Simulation summary

Ga4In4Tl2Te19(100) surface in P-4, no. 81 was studied in r2SCAN, where its surface energy γ equals 0.15 J m-2.
Within r2SCAN, NiCoTi2(211) surface in Fm-3m, no. 225 is found to have a surface energy γ of 2.31 J m-2.
Fe2Ca2Ge2C(001) surface in C2/m, no. 12 (outermost layer CaGe, subsurface Fe) was studied in r2SCAN, where its surface energy γ equals 0.74 J m-2.
Within r2SCAN, Ruddlesden-Popper Cu2K3F7(101) surface (outermost layer a half layer of K, subsurface F, K and F) is found to have a surface energy γ of 0.45 J m-2.
The (010) face of alumotantite (aluminum orthotantalate) was studied in r2SCAN, where its surface energy γ equals 1.40 J m-2.
Within r2SCAN, the (001) surface of HfTi4N4 in I4/m is found to have a surface energy γ of 1.59 J m-2.
Within r2SCAN, rock salt calcium monosulfide(100) surface in Fm-3m, no. 225 is found to have a surface energy γ of 0.51 J m-2.
Within r2SCAN+rVV10, PdSe2I6(11-3) surface in P-1, no. 2 is found to have a surface energy γ of 0.22 J m-2.
Within r2SCAN+rVV10, In2SiTe(110) surface in I-42d, no. 122 is found to have a surface energy γ of 0.64 J m-2.
Within HSE06, the (001) surface of ScPdP in Pnma (11.2 Å film) (remark: doubtful: it includes the strain energy of another functional's geometry) is found to have a surface energy γ of 1.90 J m-2.
Within r2SCAN, uranium tetraboride(211) surface in P4/mbm, no. 127 is found to have a surface energy γ of 2.22 J m-2.
Within r2SCAN+rVV10, the (001) surface of SrCl2·2H2O in C2/c (ending in H over O and H) is found to have a surface energy γ of 0.41 J m-2.
The (021) surface of AgSi2As3 in Cc was studied in r2SCAN+rVV10, where its surface energy γ equals 0.72 J m-2.
Within r2SCAN+rVV10, scandium pyrosilicate(010) surface in P21/c, no. 14 is found to have a surface energy γ of 1.28 J m-2.
Within r2SCAN, CuPd2Sb(331) surface in Fm-3m, no. 225 is found to have a surface energy γ of 0.95 J m-2.
NbNdNaKO5(101) surface in P4/nmm, no. 129 (outermost layer a half layer of Na, subsurface a half layer of Na and 2 O) was studied in r2SCAN, where its surface energy γ equals 0.76 J m-2.
Zn16Si16Sb31As(10-1) surface in C2, no. 5 was studied in r2SCAN, where its surface energy γ equals 0.76 J m-2.
VCuK2Se4(013) surface in Fddd, no. 70 was studied in r2SCAN+rVV10, where its surface energy γ equals 0.30 J m-2.
Within LDA, AlBeSr2(0001) surface in R3m, no. 160 is found to have a surface energy γ of 0.28 J m-2.
Within r2SCAN, YNaRb2Cl6(210) surface in Fm-3m, no. 225 (remark: perhaps lowered by a distortion) is found to have a surface energy γ of 0.23 J m-2.
Y4P3(01-18) surface in R-3m, no. 166 was studied in r2SCAN, where its surface energy γ equals 0.84 J m-2.
Within r2SCAN, SnGeO4(010) surface in P21/c, no. 14 is found to have a surface energy γ of 1.27 J m-2.
The (210) surface of Sn3W2O9 in P213 was studied in r2SCAN, where its surface energy γ equals 0.29 J m-2.
Within HSEsol, the (11-20) surface of Mg4Pt2InAl in P-6m2 (11.2 Å film) (remark: doubtful: it includes the strain energy of another functional's geometry) is found to have a surface energy γ of 1.25 J m-2.
Within PBEsol, the (11-20) surface of ScAuIn in P-6m2 (7.0 Å film) is found to have a surface energy γ of 1.32 J m-2.
Within r2SCAN, V2Ti2C3(001) surface in C2/m, no. 12 (outermost layer V, subsurface C) is found to have a surface energy γ of 2.54 J m-2.
Zn4HgSe5(112) surface in C2, no. 5 was studied in r2SCAN+rVV10, where its surface energy γ equals 0.49 J m-2.
Within r2SCAN, Nd3Si2S8Br(20-1) surface in C2/c, no. 15 (outermost layer S, subsurface S, S and S) is found to have a surface energy γ of 0.39 J m-2.
Re2Nb3TiB4(122) surface in Amm2, no. 38 was studied in LDA, where its surface energy γ equals 3.51 J m-2.
CoLa2Si(11-20) surface in R3m, no. 160 (6.1 Å thick film) was studied in HISS (remark: doubtful: it includes the strain energy of another functional's geometry), where its surface energy γ equals 0.97 J m-2.
Within r2SCAN, AlFe6Ge(112) surface in P4/mmm, no. 123 is found to have a surface energy γ of 1.98 J m-2.
CoTi2(001) surface in I4/mmm, no. 139 (9.5 Å thick film) was studied in PBEsol, where its surface energy γ equals 2.34 J m-2.